First-principles data

BiCrO3 in R3c was studied in HSE06, where its HSE06 mean altermagnetic band splitting equals 0.049 eV.
NbMoO4 in I41md was studied in a test of r2SCAN+U's magnetic order (no splitting calculated) (remark: not an altermagnet), where its HSE06 mean altermagnetic band splitting equals 0.000 eV.